Simulation summary

- Rh2SrBaSi2 [P4mm, No. 99]: r2SCAN+rVV10 ε′(633 nm) 0.41, ε″(633 nm) 9.8
- TiN [R3m]: DFT (r2SCAN) ε′(633 nm) -5.4, ε″(633 nm) 17
- Sn2CuHf [P4/nmm, No. 129]: DFT (r2SCAN) ε′(633 nm) 5.3, ε″(633 nm) 25
- Zn2CuMn [Fm-3m, No. 225]: DFT (r2SCAN) ε′(633 nm) -9.5, ε″(633 nm) 7.4
- Ga4Ir2Ca3 [C2/m, No. 12]: DFT (r2SCAN) ε′(633 nm) -0.99, ε″(633 nm) 12
- Al9La3Ge2 [Immm, No. 71]: DFT (r2SCAN) ε′(633 nm) -9.6, ε″(633 nm) 27
- GaPt4La2Ge3 [P-4m2, No. 115]: DFT (r2SCAN) ε′(633 nm) -3.1, ε″(633 nm) 11
- AgBa2Se3 [Cmcm, No. 63]: r2SCAN+rVV10 ε′(633 nm) 3.0, ε″(633 nm) 0.70
- Ir2Zr [I41/amd, No. 141]: DFT (r2SCAN) ε′(633 nm) 10, ε″(633 nm) 31
- HfN [P63/mmc, No. 194]: DFT (r2SCAN) ε′(633 nm) -8.5, ε″(633 nm) 33
- InRhMg3 [C2/m, No. 12]: DFT (r2SCAN) ε′(633 nm) -2.8, ε″(633 nm) 17
- Ti2Zn5Ge [Pbam]: DFT (r2SCAN) ε′(633 nm) 6.0, ε″(633 nm) 19
- Mg2Ir2Zn3 [C2/m]: DFT (r2SCAN) ε′(633 nm) 4.4, ε″(633 nm) 20
- Pt6TiSc5 [Immm, No. 71]: DFT (r2SCAN) ε′(633 nm) -7.2, ε″(633 nm) 9.9
- SnPd2BaAs [I4/mmm, No. 139]: DFT (r2SCAN) ε′(633 nm) -3.1, ε″(633 nm) 13
- Sc4Pt2Sn [P63/mmc]: DFT (r2SCAN) ε′(633 nm) 0.22, ε″(633 nm) 12
- In2Pd4LaSr [P-6m2, No. 187]: DFT (r2SCAN) ε′(633 nm) -3.2, ε″(633 nm) 9.1
- Pd5La2 [Cccm, No. 66]: DFT (r2SCAN) ε′(633 nm) 5.3, ε″(633 nm) 15
- La6SiP2Se3 [C2/m, No. 12]: r2SCAN+rVV10 ε′(633 nm) 4.7, ε″(633 nm) 4.0
- Ni12AlAs3 [P4/mmm]: DFT (r2SCAN) ε′(633 nm) -15, ε″(633 nm) 27
- Al3Cu2IrSc3 [P-62m, No. 189]: DFT (r2SCAN) ε′(633 nm) -1.2, ε″(633 nm) 17
- Ag4La3Si2 [C2/m, No. 12]: DFT (r2SCAN) ε′(633 nm) -2.0, ε″(633 nm) 15
- GaZn2Rh3 [P-3m1, No. 164]: DFT (r2SCAN) ε′(633 nm) 0.41, ε″(633 nm) 15
- CuCoZr2 [Fm-3m, No. 225]: DFT (r2SCAN) ε′(633 nm) -0.85, ε″(633 nm) 14